Simulation summary

Compound & Space group & Case & Functional & Remark & Result \\
\hline
monoclinic O4WZn & - & Na_W defect, sublattice concentration 1/4 & HSE06 & - & theoretical widest gap near the Fermi level 2.402 eV; theoretical gap between filled and empty levels 2.402 eV; net spin moment of the cell 5 μB; largest spin moment on one atom 0.865 μB \\
α-Al2O3 & - & nearest-neighbor V_Al–N_O pair & HSE06 & N_O–v_Al(-4) may not be converged; N_O–v_Al can rearrange into a lower defect; v_Al can rearrange into a lower defect & binding energy (positive if they attract) (N_O(-1) + v_Al(-3) → N_O–v_Al(-4)) -1.21 eV \\
Sc3Ga2N5 & C2/m & on the lattice of Sc3In2N5 & HSE06 & - & theoretical smallest direct gap 2.602 eV \\
2H-Se2W & - & nearest-neighbor V_Se–N_Se pair & HSE06 & - & transition level above valence band (+1/0) 0.50 eV; transition level below conduction band (+1/0) 0.94 eV; transition level above valence band (0/-1) 1.01 eV; transition level below conduction band (0/-1) 0.44 eV \\
Sn3O4 & P21/c & +1.2% biaxial strain in the (100) plane & r2SCAN+rVV10 & - & longest distance from O to its first shell of neighbours 2.118 Å; strain normal to the (100) plane -0.725 % \\
P63/mmc MoTe2 (0001) with a R-3m MgAl2Se4 (0001) overlayer & - & - & r2SCAN+rVV10 & - & work of separation 0.23 J/m²; shortest distance across 3.76 Å; interface dipole -0.05 eV \\
STi2 & Pnma, no. 62 & - & r2SCAN & - & field gradient Vzz (S) 2.87 ×10²¹ V/m²; field gradient's asymmetry (S) 0.46; quadrupole coupling size (S) 4.81 MHz; highest NQR line (S) 2.49 MHz \\
BrClHRb & Cm, no. 8 & - & r2SCAN+rVV10 shifted to the HSE06 gap & - & refractive index at 589 nm (at 32° from c) 1.53; refractive index at 589 nm (along b) 1.54; refractive index at 589 nm (at 47° from a) 1.72 \\
BaO6Ta2 & Pbam, no. 55 & 300 K & r2SCAN & - & median free path (heat carriers) 7.7 nm; median speed (heat carriers) 2.7 km/s; median lifetime (heat carriers) 2.9 ps \\
Ta5Nb3O12 & R3 & - & HSE06 & - & theoretical band gap 1.02 eV \\
La4MgY3 & P4/mmm, no. 123 & - & r2SCAN & - & colour CIELAB (L*) 81; colour CIELAB (a*) 1; colour CIELAB (b*) -1; colour CIELAB (C*) 1 \\
BCoMo & Pnma, no. 62 & - & HSE06 + spin-orbit coupling & - & undoped conductivity over relaxation time (a, 300 K) 77 ×10¹⁸ per Ω m s; undoped conductivity over relaxation time (a, 600 K) 89 ×10¹⁸ per Ω m s; undoped conductivity over relaxation time (a, 900 K) 100 ×10¹⁸ per Ω m s; undoped conductivity over relaxation time (b, 300 K) 130 ×10¹⁸ per Ω m s; undoped conductivity over relaxation time (b, 600 K) 140 ×10¹⁸ per Ω m s; undoped conductivity over relaxation time (b, 900 K) 150 ×10¹⁸ per Ω m s \\
In3La2S6Y & C2/m, no. 12 & - & HSE06 & - & volume 27.9 Å³ per atom \\
Ba2Ir2KLiO9 & P63/mmc, no. 194 & - & HSE06 & - & volume 13.8 Å³ per atom \\
Fm-3m SrSe (100) on Pmn21 Cu3AsS4 (110) & - & - & r2SCAN+rVV10 with HSE06 band edges & - & valence offset (film less substrate) -0.370 eV; conduction offset (film less substrate) 1.60 eV \\
CdCON2H4Cl2 & P-1 & Si on N's site & HSE06 & - & transition level above valence band (+1/-1) 3.28 eV; transition level below conduction band (+1/-1) 1.98 eV \\